Q: What does r²SCAN+U give for TaMo₂O₈ [Cm]?
A: The distance to the convex hull is 44 meV/atom, the density is 4.71 g/cm³ and the formation energy with SOC is -2.295 eV/atom.

Task: estimate the r²SCAN+rVV10 shifted to the HSE06 gap result for KSr₂AcS₄ [P2/m].
Answer: computed offset of the absorption onset above the band gap 0.81 eV, photon energy at which the direct absorption coefficient reaches 10 μm⁻¹ 3.84 eV, absorption coefficient at 589 nm from direct transitions 0.00 per μm and ideal PCE at 0.5 μm absorber thickness (direct transitions only) 2.9 %

Task: estimate the r²SCAN result for Pb₂ZrTcO₆ [P2₁/c].
Answer: V/N 13.4 Å³ per atom

Q: What does r²SCAN give for TiV₂P [Cmcm]?
A: The unscreened Drude ħω_p is 3.47 eV, the minimum unscreened plasma energy over polarizations is 3.21 eV, the lowest plasmon energy ħω_pl is 20.56 eV, the solar energy absorption of an opaque layer is 43 %, the visible light transmission (VLT) through a 10 nm film is 19 % and the width of the hyperbolic region is 0.00 eV.